HSE06 predicts that La on Ba's site in Ba4AgAuO6 (Cmcm) (site 8g at 0.15 0.93 0.25) has a (+/−) charge transition level above the VBM of 2.07 eV and a (+/−) charge transition level below the CBM of 0.99 eV.
HSE06 predicts that the hydrogen interstitial in SrAlF5 (strontium aluminum fluoride) (P2_1/c) has a (+/−) charge transition level above the VBM of 6.58 eV and a (+/−) charge transition level below the CBM of 3.24 eV.